DFT results

According to r2SCAN meta-GGA, tetragonal Sr₂TiGeO₆ (P4/mmm) has an Eb (hydrogenic donor) of 43.26 meV, a hydrogenic donor radius of 3.3 Å and an effective static dielectric constant seen by a point charge of 51.0.